First-principles data

## monoclinic InZr₂ in C2/m, no. 12
DFT-r2SCAN results
conventional cell volume: 272.6 Å³
number of atoms in the cell: 12

## monoclinic GaInIrCa in C2/m, no. 12
DFT-r2SCAN results
conventional cell volume: 334.4 Å³
number of atoms in the cell: 16
volume per atom: 20.90 Å³